| crystal | space group | system | functional | result | experiment |
|---|---|---|---|---|---|
| IrMgSn | #62 | - | r2SCAN meta-GGA | lightness (L*) 73; a* 0.00; colour coordinate b* 10; C* 10 | - |
| BNa2O3Tl | #59 | - | r2SCAN meta-GGA | E_f -1.9 eV per atom | - |
| Rh6CoNiAl8 | I4/mmm | -1.5% biaxial strain in the (001) plane | r2SCAN meta-GGA | relative change in the (001) interplanar spacing 1.517 % | - |
| Ga2GeMgN4 | #121 | Ni_i | the study of a defect (r2SCAN, against HSE06's band edges) | energy of formation of the defect with the Fermi energy at the gap centre, in the growth limit that favours it 4.54 eV; interstitial E_f at EF = Eg/2 (elemental chemical potential) 3.89 eV | - |
| V3Mn3Si2 | R32 | - | r2SCAN+SOC | orbital contribution to the V magnetic moment with spins oriented along the c axis -0.012 μ_B; μ_orb of V (spins ∥ a) -0.011 μ_B | - |
| Mn5O16Sr6 | #64 | - | r2SCAN+U | cell volume per atom 13 Å3/atom | - |
| MnRuSi2Y(0 0 1) slab | #119 | terminated by Y over Si and, on the other side, terminated by Si over MnRu | r2SCAN meta-GGA | average surface formation energy 1.88 J m⁻²; half the trace of the mean surface stress tensor (tensile positive) 0.1 N/m | - |
| ordered In0.5Al0.5P | #156 | uniaxially strained by -2.25% along [0001], zero transverse strain | GW (G₀W₀@r2SCAN) | computed lowest direct band-gap energy E_dir 2.567 eV | In0.5Al0.5P (alloy, F-43m): smallest direct gap 2.61 eV (film, 6e+17 carriers per cm³, p-type cladding layer in laser structure, photoreflectance) |
| Mg2P4SiSn | #82 | Sb_Sn | DD-RSH-CAM | donor level (+/0) above Ev 1.98 eV; donor level (+/0) below Ec 0.52 eV; acceptor level (0/-) above Ev 2.30 eV; acceptor level (0/-) below Ec 0.20 eV | - |
| C15 Laves phase BaPd2 | - | - | r2SCAN meta-GGA | electron-phonon coupling strength 0.13; partial λ of the lowest three phonon branches relative to λ_tot 37 %; Tc 0.00 K; superconducting Tc from anisotropic theory 0.00 K; Sommerfeld constant γ including the electron-phonon factor (1 + λ) 1.6 mJ/(K² mol of formula units); DOS at EF summed over both spin channels 0.20 per eV per atom | - |
| CdInLa2 | #225 | - | r2SCAN meta-GGA | density of electronic states at εF 0.56 per eV per atom | - |
| BaGeSiZn2 | #107 | - | r2SCAN meta-GGA | ρλ product along the least favorable axis 44.5 ×10⁻¹⁶ Ω m² | - |